With r²SCAN+U, we obtain for a random alloy of V0.35Ti0.65O2 [Pnma] a mixing enthalpy ΔH_mix of 1.3 meV per atom, an interaction parameter Ω of 0.017 eV per shared site, a spin magnetisation per atom of 0.12 μB/atom, a theoretical density of 4.01 g/cc and a relative volume of mixing ΔV_mix/V_Vegard of 0.2 %. With DFT (PBEsol), we obtain for WTaRh6 [No. 187] a heat of formation of -0.46 eV/atom. Calculations on UPuO4 [No. 166] with r²SCAN+U yield a plutonium 5f occupation number per atom of 5.2, a Pu 5f-band center vs. VBM (occupied states) of -0.99 eV, an oxygen 2p occupation number per atom of 4.6 and an O 2p-band center vs. VBM (occupied states) of -4.44 eV. In experiments on Te2SO7 (Pmn21), the density is 4.61 g/cm³ (calculated from X-ray cell). With r²SCAN+rVV10, we obtain for Te2SO7 [No. 31] an energy above the hull (EAH) of 0.0 meV per atom, a cohesion energy of 4.07 eV/atom, a theoretical density of 4.65 g/cc and a formation energy with SOC of -1.253 eV/atom. Calculations on Hf4V2Ga3C3 [No. 15] with DFT (r2SCAN) yield a gallium 4p band centre (filled states only, Fermi level at zero) of -2.89 eV, a carbon 2p occupation number per atom of 3.3 and a carbon 2p band centre (filled states only, Fermi level at zero) of -3.93 eV. With DFT (r2SCAN), we obtain for LiCuMg2O4 [C2/c] a heat of formation of -2.06 eV/atom. With DFT (r2SCAN), we obtain for ordered Hf0.5Ti0.5Sb0.5As0.5 [No. 164] a volume-normalized absorption cross section of a small nanosphere in water (400–700 nm) of 13 μm²/μm³ and a volume-normalized absorption cross section of a small nanosphere in water (700–1350 nm) of 5.9 μm²/μm³. Calculations on Ca3Mn2O7 [Cmc21] with r²SCAN+U and PBEsol+U yield a total (electronic + ionic) dielectric constant of 25.1. With r²SCAN+U+rVV10, we obtain for MoBr3 [P63/mcm] (at 600 K) a median group velocity of heat-carrying phonons along the direction of highest thermal conductivity of 2.6 km s⁻¹ and a median τph (heat carriers, highest-κ direction) of 3.6 ps. Calculations on CuOF2 [C2/m] with r²SCAN+rVV10 shifted to the HSE06 gap yield a refractive index in the long-wavelength limit of 1.54, an optical dielectric constant of 2.37, an optical constant n at 589 nm of 1.56, a long-wavelength refractive-index anisotropy of 0.167, a Δn at 589 nm of 0.176 and an Abbe's number of 39. With DFT (r2SCAN), we obtain for BaAu11Ga [No. 12] a D(EF) with spin-orbit interaction of 0.27 per eV per atom. With r²SCAN+rVV10, we obtain for YbSi2(11-20)/InSe(0001) (P-6m2) (remark: this method failed a lab check: work of separation) a W_sep of 0.49 J m-2. Calculations on a (11-21) slab of MnNiAs [No. 189] (top layer 2 As, then 2 Mn and, on the other side, top layer NiAs, then Mn) with DFT (r2SCAN) yield a γ_avg of 0.99 J m-2 and an average of the principal surface stresses (mean of both faces, tension positive) of 2.1 N/m. With DFT (r2SCAN), we obtain for V4MnSi3 [No. 140] a Drude plasma energy ħΩ_p of 1.40 eV, a Fermi-surface rms average of vF of 1.31 ×10⁵ m/s, a product of resistivity and mean free path of 35.8 ×10⁻¹⁶ Ω m², a plasma frequency along the direction where it is lowest of 1.35 eV, a largest intraband plasma frequency of 1.43 eV and a ρλ product along the best axis of 33.8 ×10⁻¹⁶ Ω m². With DFT (r2SCAN), we obtain for a (191) slab of Pd5Cu2In2 [No. 65] a γ_surf of 1.28 J m-2. Calculations on RbTi2(PO4)3 [No. 167] with rev-vdW-DF2 yield a heat of formation of -2.67 eV/atom. Calculations on a (10-10) slab of AuZn5 [No. 189] (16.5-Å-thick slab) with DFT (r2SCAN) yield a work function Φ of 3.83 eV. With hybrid DFT (HSE06), we obtain for Sc4PdAg3 [No. 123] an electronic density of states near the Fermi level (within about 0.2 eV) of 0.580 states/eV per atom. Calculations on ordered CdTe0.75Se0.25 [No. 215] with r²SCAN+rVV10 and r²SCAN yield a frequency of the most intense Raman mode of 132 cm^-1, a percent area of the most intense Raman band of 64, a scattering efficiency of the strongest Raman-active phonon of 350 ×10⁻⁹ per cm per sr, a Raman efficiency summed over all modes of 540 ×10⁻⁹ per cm per sr and a ⟨ε∞⟩ of 7.32. Calculations on non-crystalline 82.3SnO2·13.5WO3·4.2Ga2O3 with r²SCAN+rVV10 (remark: a learned potential made the glass; this method failed its lab check; its conductivities tend to be low) yield an AF thermal conductivity at 600 K of 0.825 W/(m·K). Calculations on Ti2W5Fe6 [No. 166] with DFT (LDA) yield an elastic shear modulus of 120 GPa and an elastic modulus (E) of 318 GPa. Calculations on MgZr5In4 [No. 123] with DFT (r2SCAN) yield a calculated energy band gap of 0.00 eV. Calculations on the O 1s core level of Ni2SiO4 [Fd-3m] with r²SCAN+U yield an EB referred to the valence-band maximum (VBM) of 529.35 eV. With DFT (r2SCAN), we obtain for HoCoC2 [No. 38] a λep of 0.27, a Σλ_ν/λ for the three lowest phonon branches (ν = 1–3) of 21 %, a superconducting transition temperature neglecting 4f magnetic moments of 0.00 K, an anisotropic-gap critical temperature with the 4f electrons treated as non-magnetic of 0.00 K, an electronic heat capacity coefficient renormalised by electron-phonon coupling of 4.1 mJ/(K² mol of formula units) and an electronic density of states N(EF) for both spin directions of 0.34 per eV per atom.